| Compound | Symmetry | Method | ΔE_hull [meV atom⁻¹] | Cohesive energy per atom [eV per atom] | N(EF) [per eV per atom] | Band value of the electronic specific heat coefficient [mJ/(mol K²)] | Theoretical density [g/cm³] | ΔHf (incl. SOC) [eV per atom] |
|---|---|---|---|---|---|---|---|---|
| Zr₂Hf₃Sb₂ | C2/m | r²SCAN | 95 | 5.55 | 0.74 | 12.11 | 10.06 | -0.477 |